Computed values

A substitutional Si impurity at the Al site in ordered Ga0.5Al0.5Sb in R3m, No. 160 was studied in DD-RSH-CAM, where its (1+/0) CTL above the VBM equals 1.16 eV and its (1+/0) CTL below the CBM equals 0.00 eV. H at an interstitial site in Sr2(CN2)Cl2 in C2/m, No. 12 was studied in DD-RSH-CAM, where its (1+/1−) CTL above the VBM equals 4.29 eV and its (1+/1−) CTL below the CBM equals 2.83 eV. A substitutional F impurity at the O site in barium magnesium carbonate in R-3c, No. 167 was studied in HSE06 (remark: further charges may be stable), where its (1+/1−) CTL above the VBM equals 3.48 eV and its (1+/1−) CTL below the CBM equals 2.79 eV. Within HSE06, a substitutional Cr impurity at the Ga site in CuPt-ordered GaAs0.5P0.5 in R3m, No. 160 (Wyck. 3a, frac. coords. 0 0 0) is found to have a (1+/0) CTL above the VBM of 0.14 eV, a (1+/0) CTL below the CBM of 1.71 eV, a (0/1−) CTL above the VBM of 0.83 eV, a (0/1−) CTL below the CBM of 1.03 eV, a (1−/2−) CTL above the VBM of 1.77 eV and a (1−/2−) CTL below the CBM of 0.09 eV. Al on Ti's site in Tm2Ti2O7 in Fd-3m was studied in HSE06 (remark: further charges may be stable; 4f levels left out), where its (2+/1−) CTL above the VBM equals 1.04 eV and its (2+/1−) CTL below the CBM equals 3.37 eV. Within r²SCAN with HSE06 band edges, a Na vacancy in Na5Hf2F13 in C2/m, No. 12 (atomic position 4i: 0.16, 0, 0.43) (remark: further charges may be stable) is found to have a (0/1−) CTL above the VBM of 2.77 eV and a (0/1−) CTL below the CBM of 6.25 eV. Within r²SCAN with HSE06 band edges, Ba on Ni's site in 2H-BaNiO3 in P63/mmc is found to have a (1+/0) CTL above the VBM of 1.69 eV, a (1+/0) CTL below the CBM of 1.56 eV, a (0/1−) CTL above the VBM of 1.99 eV and a (0/1−) CTL below the CBM of 1.26 eV. A substitutional Li impurity at the Ca site in ordered Ba1.5Ca0.5Si in Ibam, No. 72 was studied in DD-RSH-CAM, where its (0/1−) CTL above the VBM equals 0.00 eV and its (0/1−) CTL below the CBM equals 0.23 eV. C on S's site next to Re on W's site in 2H-WS2 in P63/mmc was studied in r2SCAN, where its (0/1−) CTL above the VBM equals 0.64 eV. Within HSE06, a substitutional N impurity at the Te site in lanthanum oxytelluride in I4/mmm, No. 139 is found to have a (1+/1−) CTL above the VBM of 1.84 eV and a (1+/1−) CTL below the CBM of 0.94 eV. Within HSE06, In on Sn's site in Al4SnSe7 in Pc is found to have a (1+/0) CTL above the VBM of 1.15 eV, a (1+/0) CTL below the CBM of 2.06 eV, a (0/1−) CTL above the VBM of 1.20 eV and a (0/1−) CTL below the CBM of 2.01 eV. Within r²SCAN with HSE06 band edges, a substitutional Li impurity at the Zn site in ordered Cd0.2Zn0.8Se0.8S0.2 in Imm2, No. 44 (Wyck. 4d, x/a = 0, y/b = 0.4, z/c = 0.02) is found to have a (0/1−) CTL above the VBM of 0.07 eV and a (0/1−) CTL below the CBM of 2.23 eV. A pair made of a substitutional Mg impurity at the Hf site and a substitutional W impurity at the Hf site in ordered Hf0.5Zr0.5O2 in Pc, No. 7 (long-range-ordered alloy) was studied in PBE0 (remark: the host may rearrange around Mg_Hf–W_Hf(+2)), where its (2+/1+) CTL above the VBM equals 1.13 eV. Within HSE06, Cu at an interstitial site in amorphous Hf0.3333O0.6667 (avg. over sites) (remark: this method failed its lab check; a learned potential made the glass) is found to have a (3+/2+) CTL above the VBM of 0.71 eV, a (3+/2+) CTL below the CBM of 4.91 eV, a (2+/1+) CTL above the VBM of 2.04 eV, a (2+/1+) CTL below the CBM of 3.58 eV, a (1+/0) CTL above the VBM of 4.84 eV and a (1+/0) CTL below the CBM of 0.78 eV. Pd on In's site in amorphous InGaZnO4 (mean over sites) was studied in HSE06 (remark: this method failed its lab check; a learned potential made the glass; often metastable), where its (1−/2−) CTL above the VBM equals 3.59 eV, its (1−/2−) CTL below the CBM equals -0.90 eV, its (2−/3−) CTL above the VBM equals 3.84 eV, its (2−/3−) CTL below the CBM equals -1.14 eV, its (1−/3−) CTL above the VBM equals 3.71 eV and its (1−/3−) CTL below the CBM equals -1.02 eV. Within r²SCAN with HSE06 band edges, Sr vacancy in SrGa2Si2O8 in P21/c (remark: further charges may be stable) is found to have a (1−/2−) CTL above the VBM of 2.43 eV and a (1−/2−) CTL below the CBM of 3.53 eV.